Computed values

Boltzmann equation in the hybrid HSE06 gives LaYO2(O2) (space group Cm) (temperature: 600) a mean lattice thermal conductivity at 600 K by the Boltzmann equation in HSE06 of 3.61 W/(m K), a lattice thermal conductivity in its worst direction at 600 K by the Boltzmann equation in HSE06 of 3.00 W/(m K), a ratio of the best direction's lattice thermal conductivity to the worst's at 600 K by the Boltzmann equation in HSE06 of 1.34, a mean width of the phonons, as a share of their frequency, at 600 K by the Boltzmann equation in HSE06 of 5.73 % and a share of the lattice thermal conductivity that is tunnelling between modes at 600 K by the Boltzmann equation in HSE06 of 10.56 %.